Simulation summary

Ir4PrSr (space group F-43m, cubic)
functional: DFT-r2SCAN
volume of the unit cell: 453.4 Å³
number of atoms in the cell: 24

CsMgTlF4 (space group I4mm)
functional: DFT-PBEsol
volume of the unit cell: 245.3 Å³
number of formula units Z: 2

Ba2O9Sn3Sr (space group P4/mmm, tetragonal)
functional: DFT-PBE
volume of the unit cell: 216.3 Å³
number of formula units Z: 1
volume per atom: 14.42 Å³

icosahedral boron arsenide (AsB6)
functional: PET-MAD-S 1.6+D3(BJ) (machine-learned potential)
volume of the unit cell (hexagonal axes): 382.7 Å³
number of formula units Z: 6

HfN6Zr4 (space group C2/m, monoclinic)
functional: DFT-r2SCAN
volume of the unit cell: 281.4 Å³
number of atoms in the cell: 22
volume per atom: 12.79 Å³

Cd4SeTe3 (space group P3m1)
functional: DFT-PBE
volume of the unit cell: 281.0 Å³
number of atoms in the cell: 8

GePd (space group I-4m2, tetragonal)
functional: DFT-PBEsol
volume of the unit cell: 66.40 Å³
number of formula units Z: 2
volume per atom: 16.60 Å³

GaBAsSb (space group P3m1)
functional: MACE-MPA-0 (machine-learned potential)
volume of the unit cell: 80.68 Å³
number of atoms in the cell: 4
volume per atom: 20.17 Å³